{"compound": "Pnma Ni2Si(001) on P-6m2 GaSe(0001)", "method": "r²SCAN+rVV10 with HSE06 band edges", "remark": "this method failed a lab check: a barrier's change between two metals on one substrate", "ΦBn [eV]": 0.57, "ΦBp [eV]": 1.21}
{"compound": "orthorhombic Nb3B4(001) on cubic gallium phosphide (110)", "method": "r²SCAN+rVV10 with HSE06 band edges", "remark": "this method failed a lab check: a barrier's change between two metals on one substrate", "ΦBn [eV]": 1.58, "ΦBp [eV]": 0.634}
{"compound": "magnesium–AlGaAs2(110) interface", "method": "r²SCAN with HSE06 band edges", "remark": "this method failed a lab check: a barrier's change between two contacts on one III–V crystal; this method failed a lab check: a barrier's change between two nitrides or other such compounds on Si or Ge", "ΦBn [eV]": 0.75, "ΦBp [eV]": 0.99}
{"compound": "Ta2AlC on AlAs(110)", "method": "r²SCAN with HSE06 band edges", "remark": "this method failed its lab check", "ΦBn [eV]": 0.46, "ΦBp [eV]": 1.53}
{"compound": "germanium selenide monolayer in contact with niobium disulfide", "method": "r²SCAN+rVV10 with HSE06 band edges", "remark": "this method failed a lab check: a barrier's change between two contacts, against spectra", "ΦBn [eV]": 1.86, "ΦBp [eV]": 0.0115}
{"compound": "cubic lanthanum dihydride (111) on monoclinic alumina(100)", "method": "r²SCAN+rVV10 with HSE06 band edges", "remark": "this method failed a lab check: a barrier's change between two metals on one substrate", "ΦBn [eV]": 1.34, "ΦBp [eV]": 5.30}
{"compound": "cubic vanadium nitride (100) on cubic platinum diphosphide (100)", "method": "r²SCAN+rVV10 with HSE06 band edges", "remark": "this method failed a lab check: a barrier's change between two metals on one substrate", "ΦBn [eV]": 1.26, "ΦBp [eV]": 0.49}
{"compound": "bcc molybdenum(100) on cubic indium oxide (100)", "method": "r²SCAN+rVV10 with HSE06 band edges", "remark": "this method failed a lab check: a barrier's change between two metals on one substrate", "ΦBn [eV]": -0.52, "ΦBp [eV]": 3.12}
{"compound": "Mo on CdZnTe2(001)", "method": "r²SCAN with HSE06 band edges", "remark": "this method failed a lab check: a barrier's change between two contacts on one III–V crystal; this method failed a lab check: a barrier's change between two nitrides or other such compounds on Si or Ge", "ΦBn [eV]": 0.914, "ΦBp [eV]": 0.563}
{"compound": "trigonal platinum diselenide (0001) on orthorhombic AgCu2PS4(010)", "method": "r²SCAN+rVV10 with HSE06 band edges", "remark": "this method failed a lab check: a barrier's change between two metals on one substrate", "ΦBn [eV]": 1.71, "ΦBp [eV]": 0.79}
{"compound": "ScNi–O-terminated diamond(110) interface", "method": "r²SCAN with HSE06 band edges", "remark": "this method failed its lab check", "ΦBn [eV]": 4.44, "ΦBp [eV]": 0.86}
{"compound": "VPt2–Cd2SeTe(001) interface", "method": "r²SCAN with HSE06 band edges", "remark": "this method failed its lab check", "ΦBn [eV]": 0.25, "ΦBp [eV]": 0.84}
{"compound": "orthorhombic cobalt monoboride (001) on hexagonal perovskite Ba5Nb4O15(0001)", "method": "r²SCAN+rVV10 with HSE06 band edges", "remark": "this method failed a lab check: a barrier's change between two metals on one substrate", "ΦBn [eV]": 0.22, "ΦBp [eV]": 3.88}
{"compound": "erbium arsenide–InAlP2(001) interface", "method": "r²SCAN with HSE06 band edges", "remark": "this method failed a lab check: a barrier's change between two contacts on one III–V crystal; this method failed a lab check: a barrier's change between two nitrides or other such compounds on Si or Ge; 4f levels left out", "ΦBn [eV]": 0.47, "ΦBp [eV]": 1.76}
{"compound": "amorphous Sn2Ta2O9 on GaN", "method": "r²SCAN with hybrid band edges", "remark": "a learned potential made the glass; this method failed a lab check: barrier for electrons", "conduction band offset (Sn2Ta2O9 relative to GaN) [eV]": 0.24}
{"compound": "Zr5Ge3–zinc oxide (0001) interface", "method": "r²SCAN with HSE06 band edges", "remark": "this method failed its lab check", "ΦBn [eV]": -1.32, "ΦBp [eV]": 3.82}
{"compound": "cubic niobium carbide (100) on hexagonal InGaO3(10-10)", "method": "r²SCAN+rVV10 with HSE06 band edges", "remark": "this method failed a lab check: a barrier's change between two metals on one substrate", "ΦBn [eV]": 0.21, "ΦBp [eV]": 3.09}
{"compound": "monolayer ZrS3 on Au(111)", "method": "r²SCAN+rVV10 with HSE06 band edges", "remark": "this method failed a lab check: a barrier's change between two contacts, against spectra", "ΦBn [eV]": 0.172, "ΦBp [eV]": 1.85}
{"compound": "tetragonal V3B2(100) on rhombohedral IGZO(11-20)", "method": "r²SCAN+rVV10 with HSE06 band edges", "remark": "this method failed a lab check: a barrier's change between two metals on one substrate", "ΦBn [eV]": -0.0316, "ΦBp [eV]": 3.02}
{"compound": "bismuth(0001) on germanium dioxide (0001) (quartz structure)", "method": "r²SCAN+rVV10 with HSE06 band edges", "ΦBn [eV]": 0.22}
{"compound": "fcc platinum(100) on orthorhombic AlGaN2(100) [wurtzite (11-20)], fit 4", "method": "r²SCAN+rVV10 with HSE06 band edges", "remark": "this method failed a lab check: a barrier's change between two metals on one substrate", "ΦBn [eV]": 2.29, "ΦBp [eV]": 2.10}
{"compound": "film of amorphous Nb0.6Hf0.4O1.4N0.6 on 4H-SiC", "method": "r²SCAN with hybrid band edges", "remark": "a learned potential made the glass; this method failed a lab check: barrier for electrons", "conduction band offset (Nb0.6Hf0.4O1.4N0.6 relative to 4H-SiC) [eV]": -0.657}
{"compound": "R-3m Bi3Se4(0001) on R-3 CaSnO3(0001)", "method": "r²SCAN+rVV10 with HSE06 band edges", "remark": "this method failed a lab check: a barrier's change between two metals on one substrate", "ΦBn [eV]": 3.32, "ΦBp [eV]": 1.48}
{"compound": "TiRu–AlGaN2(0001) interface", "method": "r²SCAN with HSE06 band edges", "remark": "this method failed its lab check", "ΦBn [eV]": 0.96, "ΦBp [eV]": 3.23}